DFT results

Task: estimate the DFT (r2SCAN) result for lithium tetrahydroberyllate (Li2BeH4) (I-4, No. 82).
Answer: net magnetic moment 0.00 μB/formula unit

Task: estimate the r²SCANh result for Ag3CuS2 (C2/m, No. 12).
Answer: net moment 0.00 μB/formula unit

Task: estimate the r²SCAN+rVV10 result for SrCa2Sn2O7 (Cmc21).
Answer: net magnetic moment 0.00 μB/formula unit

Q: What does DFT (r2SCAN) give for Co2Ga8Mn (Cmmm, No. 65) (remark: the magnetic order is undecided)?
A: The net moment is 0.00 μB/formula unit.